Calculated properties

Crystal	Space group	Method	Remark	Result
Pb2Mn2CrO9	P-1	r2SCAN+U	-	asymptotic Curie temperature 55 K
CrSn2F6	C2/c	r2SCAN+U+rVV10	-	asymptotic Curie temperature 0.44 K
LiTlMn2Br6	C2/c	r2SCAN+U+rVV10	-	asymptotic Curie temperature -53 K
MgCo6P4	P-6m2	r2SCAN meta-GGA	-	asymptotic Curie temperature 85 K
Rb2Zn3RuF12	R-3m	r2SCAN meta-GGA	-	asymptotic Curie temperature -0.84 K
V6PtSb	Pm-3	r2SCAN meta-GGA	-	asymptotic Curie temperature -3.9 K
FeAl3	Cmcm	r2SCAN meta-GGA	The state that began with all its spins parallel has lost its moments, and lies 17 meV per spin above this order in r2SCAN, which is far less than parallel spins do in the model. So its spins don't follow the model, and none of these values can be relied on	asymptotic Curie temperature -397 K; spin-wave bandwidth 380 meV; velocity of the slowest spin waves 65 km s⁻¹
NbV3O8	Cm	r2SCAN+U	-	asymptotic Curie temperature 129 K
ZrTi2Ga2	P4/mbm	r2SCAN meta-GGA	The state that began with all its spins parallel has lost its moments, and lies 24 meV per spin above this order in r2SCAN, which is far less than parallel spins do in the model. So its spins don't follow the model, and none of these values can be relied on	asymptotic Curie temperature -170 K
Na4LiCoF8	Cmmm	r2SCAN+U	-	asymptotic Curie temperature -1.4 K
MgMnSe2	R-3m	r2SCAN meta-GGA	-	asymptotic Curie temperature -132 K
Cu3TiO4	P2/m	r2SCAN+U	-	asymptotic Curie temperature -5.7 K
ZnCoSnF6	P312	r2SCAN+U	-	asymptotic Curie temperature -2.1 K
Pd(AsF6)2	P-1	r2SCAN+rVV10	-	asymptotic Curie temperature -4.2 K
SrV4O9	P4/n	r2SCAN+U	-	asymptotic Curie temperature -3.2 K
Na4LiVCl8	Cmmm	r2SCAN+U	-	asymptotic Curie temperature -0.91 K
TiCl3	P3_1	r2SCAN+U+rVV10	-	asymptotic Curie temperature -34 K
Li2CuP2O7	C2/c	r2SCAN+U	-	asymptotic Curie temperature -8.1 K
BiMn3(BO3)4	C2	r2SCAN+U	-	asymptotic Curie temperature 7.6 K
ordered Mg0.5Zn0.5V2O5	Amm2	r2SCAN+U	-	asymptotic Curie temperature 14 K
Mo3Cr3Ge2	Pmm2	r2SCAN meta-GGA	-	asymptotic Curie temperature -1670 K
InTi2F8	Immm	r2SCAN meta-GGA	-	asymptotic Curie temperature 172 K
ZnNiOS	P6_3mc	r2SCAN meta-GGA	-	asymptotic Curie temperature -152 K
SrTi3(BO3)4	C2	r2SCAN+U	-	asymptotic Curie temperature -4.5 K